DFT results

| formula | space group | theory | distance to the convex hull [meV atom⁻¹] | atomisation energy per atom [eV per atom] | density of states at the Fermi level [per eV per atom] | bare electronic specific heat coefficient γ [mJ/(mol K²)] | ρ [g/cm3] |
|---|---|---|---|---|---|---|---|
| ordered Mg₀.₂₅Zn₀.₇₅ | Pmmn | r2SCAN meta-GGA | 54 | 1.60 | 0.24 | 0.56 | 5.68 |